| formula | space group | method | remark | result |
|---|---|---|---|---|
| BiVTi2 | P4/mmm | LAK | - | unit cell volume (4 atoms) 74.19 Å³ |
| InAgCs2Cl6 double perovskite | - | r2SCAN+D4 | - | unit cell volume (Z = 4) 1149 Å³ |
| Mn3CoMgO8 | P63mc | SevenNet-l3i5 (machine-learned potential) | not the ground state | unit cell volume 278.0 Å³; number of formula units Z 2 |
| RbCu2Br2Cl | Cmcm | r2SCAN+rVV10 | - | unit cell volume 625.7 Å³; number of atoms in the cell 24 |
| CdZnSe4 | P21/c | BLYP | - | unit cell volume 308.9 Å³; number of formula units Z 2 |
| MoBr6 | R-3 | DFT (LDA) | - | unit cell volume (hexagonal axes) 541.4 Å³; number of formula units Z 3 |
| ThBeSi | P63/mmc | DFT-r2SCAN | - | unit cell volume 114.5 Å³; number of formula units Z 2; volume per atom 19.08 Å³ |
| La8Ir3PTe4 | R-3m | r2SCAN+rVV10 | - | unit cell volume (hexagonal axes) 1454 Å³; number of formula units Z 3 |
| AlGa4InSb6 | P3m1 | DFT-r2SCAN | - | unit cell volume (Z = 1) 359.8 Å³ |
| Ca4Al6O12S | I-43m | DFT-r2SCAN | - | unit cell volume (46 atoms) 734.6 Å³ |
| Mg2HgSn2S5 | I4/mmm | vdW-DF-cx | - | unit cell volume (Z = 2) 427.7 Å³ |
| LuNi5 | P6/mmm | DFT-PBEsol | - | unit cell volume (6 atoms) 76.46 Å³ |